Within r2SCAN, Sm18Si4As17 (space group R-3m) is found to have a cell volume V (hexagonal axes) of 2966 Å³ and a number of atoms in the cell of 117.

MoAu8 (space group I4/mmm, #139) was studied in PBEsol, where its cell volume V equals 303.8 Å³, its number of formula units Z equals 2 and its volume per atom equals 16.88 Å³.

Within r2SCAN, DyInPb2 (space group P4/mmm, #123) is found to have a cell volume V of 108.5 Å³ and a number of formula units Z of 1.

C10H4Fe2O7S (space group P-1, #2) was studied in r2SCAN+rVV10, where its cell volume V (48 atoms) equals 609.1 Å³ and its volume per atom equals 12.69 Å³.

GaCrS3 (space group C2/c) was studied in r2SCAN, where its cell volume V equals 752.0 Å³ and its number of atoms in the cell equals 40.

Within PBEsol, CuCo2Ni (space group P3m1, #156) is found to have a cell volume V of 42.41 Å³, a number of formula units Z of 1 and a volume per atom of 10.60 Å³.

osmium digermanide (OsGe2) (space group C2/m, #12) was studied in MACE-MPA-0 (a learned potential that was trained on PBE), at its own relaxed structure and not DFT's, where its cell volume V equals 191.3 Å³, its number of formula units Z equals 4 and its volume per atom equals 15.94 Å³.

Within PBEsol, ordered Mg0.5Hg0.5SiAs1.5P0.5 (space group P1, #1) is found to have a cell volume V of 182.1 Å³ and a number of atoms in the cell of 8.

Within MACE-MPA-0 (machine-learned potential), titanium dioxide (TiO2) (space group Ibam, #72) is found to have a cell volume V of 730.5 Å³ and a number of formula units Z of 12.

Ti3Ru2Cu (space group P4/mmm) was studied in PET-MAD-S 1.6 (machine-learned potential), where its cell volume V (Z = 1) equals 87.07 Å³ and its volume per atom equals 14.51 Å³.

ErRhIn (space group P-62m, #189) was studied in LDA, where its cell volume V equals 175.0 Å³ and its number of atoms in the cell equals 9.

Within r2SCAN, Lu3Co2Zn (space group P4/mmm, #123) is found to have a cell volume V (6 atoms) of 112.3 Å³.